DFT results

Crystal & Space group & Case & Method & Result \\
\hline
Lu$_3$H$_2$O$_3$F & P3m1 & - & DFT-HSE06 & calculated bandgap energy 5.4 eV \\
Li11V2O4F9 & R-3m & - & r2SCAN+U & mass density 3.17 g/cm³; decomposition energy ΔE$_d$ (compound minus competing phases) 4 meV per atom \\
YPd2Al & Fm-3m & - & a learned potential, on a structure that the potential relaxed and DFT didn't & MLIP-relaxed volume (no DFT relaxation) 17.55 Å3/atom; E$_f$ (MLIP energy and geometry, not DFT-relaxed) -0.890 eV per atom; MLIP energy above competing phases (MLIP-relaxed structure, no DFT relaxation) 96 meV per atom \\
Ti & P6/mmm & at p = 12 GPa & GFN1-xTB (tight binding) & lowest zone-centre optic mode frequency (negative when imaginary) -88.35 cm⁻¹ \\